Computed values

crystal & space group & method & remark & result \\
\hline
Ca$_{2}$Mg$_{9}$Rh$_{4}$ & No. 139 & r²SCAN & - & conventional cell volume (Z = 4) 1148 Å³ \\
NaBiO$_{3}$ & No. 167 & r²SCAN & - & cell volume V (hexagonal axes, 60 atoms) 877.2 Å³ \\
CaMg$_{2}$PdPt & No. 63 & r2SCAN+rVV10 & - & unit cell volume 407.3 Å³; number of formula units Z 4 \\
Pd$_4$SnU & F-43m & HSE & doubtful & cell volume 433.9 Å³; number of formula units Z 4; volume per atom 18.08 Å³ \\